First-principles data

| crystal | symmetry | system | functional | remark | result |
|---|---|---|---|---|---|
| tungsten dinitride | P6422 | - | r2SCAN, without spin-orbit coupling, over all directions | - | CBM effective mass 0.31 m_e |
| O1-NiO2 | P-3m1 | - | PBEsol0 | - | calculated largest eigenvalue gap in the neighborhood of the Fermi level 3.023 eV; calculated gap between the highest occupied and lowest unoccupied levels 3.023 eV |
| MgMn6(PO4)6 | P1 | - | r2SCAN+U | - | volume 13.2 A^3/atom |
| Ni3Pt2 | Pm | - | r2SCAN | - | total DOS at the Fermi energy calculated with SOC 0.76 per eV per atom; SOC-corrected cohesive energy 4.87 eV per atom |
| Nb2TiSnS8 | P-1 | - | r2SCAN+D3(BJ) | - | heat of formation -1.11 eV per atom |
| YSiHBrF3 | P2/m | - | HSE06 | - | calculated minimum vertical gap between the valence and conduction bands 3.28 eV; calculated band gap in the presence of spin-orbit coupling 3.28 eV |
| C18H10Cl2N2O | P-1 | - | r2SCAN+rVV10 | - | CBM effective mass 7.50 m_e |
| silver aluminium telluride | I-42d | +1.6% (110) biaxial strain, out-of-plane dimension fixed | PBEsol | - | wavenumber of the lowest-lying optical phonon at the Brillouin zone centre (negative if imaginary) 35.41 1/cm |
| AgCuGeSe3 | Cc | - | r2SCAN | - | first moment of the normalized phonon density of states 137 1/cm; T_D derived from the average phonon frequency 262 K; largest phonon band gap 22 1/cm; ZPE 25.4 meV/atom; constant-volume specific heat capacity at 298 K 0.297 J g⁻¹ K⁻¹ |
| YMg2Ir | Cmcm | - | r2SCAN | - | volume 21.4 A^3/atom |
| U2S3I2 | C2/m | - | r2SCAN+rVV10 | - | nearest-neighbour bond length d(U–S) 2.65 Å; nearest-neighbour bond length d(U–I) 3.17 Å |
| amorphous Ta39Ti29B24Nb8 | - | - | r2SCAN | a learned potential made the glass | mass per unit volume 10.427 g/cm³; energy of formation from the elements -0.142 eV per atom |
| CsTi2Br9 | P2/c | - | r2SCAN+rVV10 | - | magnitude of C_Q(Ti) 6.37 MHz; maximum titanium nuclear quadrupole resonance (NQR) frequency 1.33 MHz |
| P63mc PbI2(0001) [4H polytype] on P-4m2 Si3Ge(110) [diamond structure (100)] | - | - | r2SCAN+rVV10 with HSE06 band edges | - | valence-band offset (film minus the substrate) -1.59 eV; conduction-band offset (film minus the substrate) -0.221 eV |
| lanthanum fluorocarbonate | P-62m | missing F atom (v_F), 1a (0, 0, 0) | r2SCAN with HSE06 band edges | The perfect crystal gains by a distortion that a defect or a carrier set off in another calculation, so it is probably unstable at 0 K, and these numbers are for the undistorted form; From another starting structure this defect rearranged the whole cell, so a lower form exists, its energies are upper limits, and its levels may be wrong | luminescence band width at 300 K for capture of a hole by the defect with charge 0 0.72 eV |
| CaTiCl6 | R-3m | - | WC | doubtful: it relaxed to a cell whose proportions differ from the given one's by over 8% | wavenumber of the lowest-lying optical phonon at the Brillouin zone centre (negative if imaginary) -29.20 1/cm |